DFT results

compound & symmetry & theory & result \\
\hline
HfZr3C3N & R3m & r²SCAN & DOS at E_F with SOC 0.14 per eV per atom; cohesive energy per atom with spin-orbit coupling (SOC) 7.60 eV per atom \\
Sc2Pd3Sn2 & R3m & r²SCAN & DOS at E_F with SOC 0.67 per eV per atom \\
Ba3Pt7In2 & R-3m & r²SCAN & DOS at E_F with SOC 0.45 per eV per atom \\
TaPd12Zn3 & P4/mmm & r²SCAN & DOS at E_F with SOC 0.81 per eV per atom \\
Pb3RuO7 & Cmmm & r²SCAN & DOS at E_F with SOC 0.18 per eV per atom \\
W3Mo5 & Pmm2 & r²SCAN & DOS at E_F with SOC 0.50 per eV per atom \\
Ta2P5 & Pnma & r²SCAN & DOS at E_F with SOC 0.43 per eV per atom; cohesive energy per atom with spin-orbit coupling (SOC) 5.16 eV per atom \\
Cu6Au2Zn & C2/m & r²SCAN & DOS at E_F with SOC 0.27 per eV per atom \\
Np2Sb & P6_3/mmc & r²SCAN & DOS at E_F with SOC 1.93 per eV per atom \\
K2LaPaTe4 & P2/m & r2SCAN+rVV10 & DOS at E_F with SOC 0.33 per eV per atom \\
LaAu6Al & P4/mmm & r²SCAN & DOS at E_F with SOC 0.34 per eV per atom \\
BaCuOsO5 & C2/c & r2SCAN+U & DOS at E_F with SOC 0.34 per eV per atom \\
Ni2Pt8Cu & C2/m & r²SCAN & DOS at E_F with SOC 0.92 per eV per atom; cohesive energy per atom with spin-orbit coupling (SOC) 5.01 eV per atom \\
YbPdTl & P-62m & r²SCAN & DOS at E_F with SOC 1.55 per eV per atom \\
HfNb2C2 & Immm & r²SCAN & DOS at E_F with SOC 0.27 per eV per atom; cohesive energy per atom with spin-orbit coupling (SOC) 7.54 eV per atom \\
LiPu2Br6 & P-31m & r2SCAN+rVV10 & DOS at E_F with SOC 0.90 per eV per atom \\